Calculated properties

oxygen (P4_2/mnm, tetragonal)
functional: r²SCAN+rVV10
mean O Bader volume: 14.9 Å3

YMg2 (Pnma, orthorhombic)
functional: r²SCAN
mean Y Bader volume: 24.0 Å3
mean Mg Bader volume: 26.7 Å3

HgPtCl5 (C2/c)
functional: r²SCAN+rVV10
mean Hg Bader volume: 22.4 Å3
mean Pt Bader volume: 15.8 Å3
mean Cl Bader volume: 26.4 Å3

Li2Sr3 (P4_2/mnm, tetragonal)
functional: r²SCAN
mean Li Bader volume: 5.4 Å3
mean Sr Bader volume: 40.6 Å3

Sr4Pd3Sn (Pmm2, orthorhombic)
functional: r²SCAN
mean Sr Bader volume: 22.0 Å3
mean Pd Bader volume: 36.3 Å3
mean Sn Bader volume: 40.4 Å3

CaV2(HPO4)(PO4)2 (P2_1/c, monoclinic)
functional: r²SCAN+U
mean Ca Bader volume: 11.8 Å3
mean V Bader volume: 8.1 Å3
mean H Bader volume: 1.2 Å3
mean P Bader volume: 2.8 Å3
mean O Bader volume: 14.1 Å3

Cr4SnGeN2 (P-6m2)
functional: r²SCAN
mean Cr Bader volume: 9.8 Å3
mean Sn Bader volume: 22.3 Å3
mean Ge Bader volume: 19.2 Å3
mean N Bader volume: 10.3 Å3

Mg4Pd15Cu (P4/mmm, tetragonal)
functional: r²SCAN
mean Mg Bader volume: 5.3 Å3
mean Pd Bader volume: 17.8 Å3
mean Cu Bader volume: 11.3 Å3

V2RhC (R-3m, rhombohedral)
functional: r²SCAN
mean V Bader volume: 8.7 Å3
mean Rh Bader volume: 18.1 Å3
mean C Bader volume: 10.0 Å3

ordered NiGa0.75Al0.25 (P4/mmm, tetragonal)
functional: r²SCAN
mean Ni Bader volume: 13.4 Å3
mean Ga Bader volume: 11.9 Å3
mean Al Bader volume: 5.7 Å3

BaSr2LaPt (P4/mmm)
functional: r²SCAN
mean Ba Bader volume: 54.6 Å3
mean Sr Bader volume: 28.4 Å3
mean La Bader volume: 55.5 Å3
mean Pt Bader volume: 52.1 Å3

weberite-type Nd3NbO7 (Cmcm, orthorhombic)
functional: r²SCAN
mean Nd Bader volume: 16.5 Å3
mean Nb Bader volume: 8.8 Å3
mean O Bader volume: 14.2 Å3

C24H24MnN2O8 (P-1)
functional: r²SCAN+rVV10
mean N Bader volume: 13.4 Å3
mean H Bader volume: 4.3 Å3
mean Mn Bader volume: 10.2 Å3
mean C Bader volume: 9.6 Å3
mean O Bader volume: 17.5 Å3

CaPdAlGe2 (I-4m2, tetragonal)
functional: r²SCAN
mean Ca Bader volume: 13.8 Å3
mean Pd Bader volume: 21.7 Å3
mean Al Bader volume: 8.4 Å3
mean Ge Bader volume: 24.8 Å3

Ag2PbOsCl8 (P2/m, monoclinic)
functional: r²SCAN+rVV10
mean Ag Bader volume: 19.5 Å3
mean Pb Bader volume: 23.8 Å3
mean Os Bader volume: 13.8 Å3
mean Cl Bader volume: 26.9 Å3

strontium peroxide (C2/c, monoclinic)
functional: r²SCAN
mean Sr Bader volume: 16.5 Å3
mean O Bader volume: 14.2 Å3

NaMnIn2Cl5 (Cmc2_1, orthorhombic)
functional: r²SCAN+U+rVV10
mean Na Bader volume: 9.3 Å3
mean Mn Bader volume: 12.8 Å3
mean In Bader volume: 28.9 Å3
mean Cl Bader volume: 30.8 Å3

Ba2LaAl2As4 (C2/m, monoclinic)
functional: r²SCAN+rVV10
mean Ba Bader volume: 29.1 Å3
mean La Bader volume: 22.5 Å3
mean Al Bader volume: 8.8 Å3
mean As Bader volume: 37.4 Å3

BiNi2BP2O10 (P21/m)
functional: r²SCAN+U
mean Bi Bader volume: 19.0 Å3
mean Ni Bader volume: 9.3 Å3
mean B Bader volume: 1.2 Å3
mean P Bader volume: 2.7 Å3
mean O Bader volume: 12.8 Å3

manganese fluorosilicate (R-3, rhombohedral)
functional: r²SCAN+U
mean Mn Bader volume: 10.0 Å3
mean Si Bader volume: 2.3 Å3
mean F Bader volume: 13.8 Å3

MgPdZn11 (C2/m, monoclinic)
functional: r²SCAN
mean Mg Bader volume: 7.1 Å3
mean Pd Bader volume: 19.3 Å3
mean Zn Bader volume: 15.4 Å3

NbNi6Ga (P4/mmm)
functional: r²SCAN
mean Nb Bader volume: 11.9 Å3
mean Ni Bader volume: 11.5 Å3
mean Ga Bader volume: 11.3 Å3

Ba5Si8O21 (C2/c)
functional: r²SCAN
mean Ba Bader volume: 25.8 Å3
mean Si Bader volume: 2.8 Å3
mean O Bader volume: 18.0 Å3

Na3CoSc3O8 (R-3m)
functional: r²SCAN+U
mean Na Bader volume: 8.0 Å3
mean Co Bader volume: 7.1 Å3
mean Sc Bader volume: 8.4 Å3
mean O Bader volume: 15.1 Å3